First-principles data

[r²SCAN+rVV10] CsMg4As3 in P4/mmm: conventional cell volume = 212.5 Å³, number of formula units Z = 1
[r²SCAN] orthorhombic YAgSeS in Cmm2: conventional cell volume (16 atoms) = 371.2 Å³, volume per atom = 23.20 Å³
[PBEsol] tetragonal KN3 in P4/mmm: conventional cell volume (4 atoms) = 67.83 Å³
[r²SCAN+U] rhombohedral ZnMoF6 in R-3: conventional cell volume (hexagonal axes) = 315.4 Å³, number of formula units Z = 3, volume per atom = 13.14 Å³
[PBEsol] tetragonal ZrTe in I41md: conventional cell volume = 188.0 Å³, number of formula units Z = 4, volume per atom = 23.50 Å³
[r²SCAN+SOC] trigonal Cd2LaS3 in P-3m1: conventional cell volume (Z = 1) = 134.7 Å³, volume per atom = 22.45 Å³
[PET-OMat-S (machine-learned potential)] tetragonal BaAuPb3 in I4mm (remark: doubtful: it relaxed to a cell whose proportions differ from the given one's by over 8%): conventional cell volume (Z = 2) = 331.9 Å³
[r²SCAN+rVV10] orthorhombic K3BaPr4CuSeS8 in Pmm2: conventional cell volume = 1034 Å³, number of atoms in the cell = 36
[MACE-MPA-0+D3(BJ) (machine-learned potential)] hexagonal WSeTe in P63mc: conventional cell volume = 134.5 Å³, number of atoms in the cell = 6
[r²SCAN] hexagonal Hf3Ti3Ge2Si in P-62m: conventional cell volume = 157.0 Å³, number of atoms in the cell = 9
[r²SCAN+U] triclinic MgCrTi2O6 in P1: conventional cell volume = 102.2 Å³, number of formula units Z = 1, volume per atom = 10.22 Å³
[WC] orthorhombic ordered Hf0.5Ti0.5O2 in Cmmm: conventional cell volume = 137.4 Å³, number of atoms in the cell = 12, volume per atom = 11.45 Å³
[MACE-MPA-0 (machine-learned potential)] orthorhombic Ni2Fe3Co2 in Imm2: conventional cell volume (14 atoms) = 160.0 Å³, volume per atom = 11.43 Å³
[r²SCAN] orthorhombic SrGaS3 in Pbca: conventional cell volume (40 atoms) = 940.4 Å³
[r²SCAN] ZnTe2 in Pa-3: conventional cell volume = 325.7 Å³, number of atoms in the cell = 12
[MACE-MPA-0 (machine-learned potential)] tetragonal NaLiTeO4 in I-4 (remark: doubtful: it relaxed to a cell whose proportions differ from the given one's by over 8%): conventional cell volume = 239.6 Å³, number of atoms in the cell = 14
[r²SCAN] monoclinic Zr2Nb3Si4 in P21/c: conventional cell volume (18 atoms) = 300.2 Å³
[PBE] SrHg in Pm-3m: conventional cell volume (2 atoms) = 65.32 Å³
[r²SCAN] cubic SnO2 in Fd-3m: conventional cell volume (Z = 16) = 715.4 Å³
[PBEsol] trigonal In3Al2BP3Sb3 in P31m: conventional cell volume = 301.5 Å³, number of formula units Z = 1
[r²SCAN] trigonal PbSi5 in P3m1: conventional cell volume (6 atoms) = 137.3 Å³
[PBEsol] rhombohedral RbCd4As3 in R-3m: conventional cell volume (hexagonal axes) = 634.4 Å³, number of formula units Z = 3, volume per atom = 26.43 Å³
[r²SCAN] rhombohedral YScS2 in R-3m: conventional cell volume (hexagonal axes) = 232.4 Å³, number of atoms in the cell = 12
[SevenNet-0 (machine-learned potential)] monoclinic Pb2GeSi3C3Sn3 in Cm: conventional cell volume = 539.0 Å³, number of formula units Z = 2, volume per atom = 22.46 Å³
[r²SCAN+D4] triclinic PNH3Cl3 in P-1: conventional cell volume (Z = 2) = 289.8 Å³
[LDA] monoclinic GaGeTe in C2/m: conventional cell volume (Z = 4) = 317.7 Å³, volume per atom = 26.47 Å³
[r²SCAN] Mn2CoPt in P4/mmm: conventional cell volume = 53.34 Å³, number of atoms in the cell = 4
[PET-OMat-S (machine-learned potential)] rhombohedral ordered Sn2.5Si0.5N4 in R-3m: conventional cell volume (hexagonal axes, 42 atoms) = 534.0 Å³, volume per atom = 12.72 Å³
[PBEsol] Y2InGaO6 in R3: conventional cell volume (hexagonal axes, 30 atoms) = 380.9 Å³
[PET-OMAD-S (machine-learned potential)] Mo2IrRu5Al4 in I4/mmm: conventional cell volume (Z = 2) = 325.7 Å³, volume per atom = 13.57 Å³
[MACE-MPA-0 (machine-learned potential)] monoclinic Pd5Ni7 in C2/m: conventional cell volume = 310.9 Å³, number of formula units Z = 2
[r²SCAN] hexagonal Na6LiS3Br in P63mc: conventional cell volume = 483.6 Å³, number of atoms in the cell = 22